Computed values

formula & space group & case & functional & remark & variation of the total magnetic moment [μB] \\
\hline
chalcopyrite MgSiP2 & I-42d, No. 122 & neutral V(Si), Si-rich & r2SCAN & ends as P on Si's site beside a vacancy of P & 0.0 \\
GdBi2O4Cl & P4/mmm & neutral Gd vacancy, Gd-rich & r2SCAN & - & 6 \\
1T-ZrSe2 & P-3m1, No. 164 & neutral V(Zr), Zr-rich & r²SCAN+rVV10 & - & 0.0 \\
Zn2V3O8 & C2/m, No. 12 & neutral Vac(Zn), Zn-rich & r²SCAN+U & - & 2 \\
BaCu2Sb2 & I4/mmm, No. 139 & neutral V(Cu), site 8g at 0 0.5 0.08, Cu-rich & r2SCAN & - & 0.0 \\
distorted infinite-layer CaFeO2 & - & neutral V(O), O-rich & r²SCAN+U & - & 0.0 \\
α-CrPO4 & - & neutral V(O), site 16j at 0.22 0.14 0.56, O-rich & r²SCAN+U & - & 0.0 \\
VWO4 & Cmmm, No. 65 & neutral Vac(W), W-rich & r²SCAN+U & - & -6 \\
NaCl-type SrTe & - & neutral V(Te), Te-rich & r²SCAN+rVV10 & - & 0.0 \\
Cs4KLiFe2F12 & R-3m, No. 166 & neutral V(Fe), Fe-rich & r²SCAN+U & ends as Li on Fe's site beside a vacancy of Li & 2 \\
Bi2W2O9 & Pbcn & neutral W vacancy, W-rich & r2SCAN & - & 0.0 \\
BaCoP2O7 & P-1, No. 2 & neutral V(Ba), Ba-rich & r²SCAN+U & - & 2 \\
ilmenite-type ZnTiO3 & R-3, No. 148 & neutral V(Zn), Zn-rich & r2SCAN & - & 0.0 \\
beta-MnTe2O5 & - & neutral V(O), site 8d at 0.19 0.21 0.19, O-rich & r²SCAN+U & - & 0.0 \\
Ca2MnCrO6 & P-1 & neutral Cr vacancy, site 1h at 0.5 0.5 0.5, Cr-rich & r²SCAN+U & - & -6 \\
ordered Hf0.25Zr0.75O2 & P-1, No. 2 & neutral V(Hf), Hf-rich & r2SCAN & - & 0.0 \\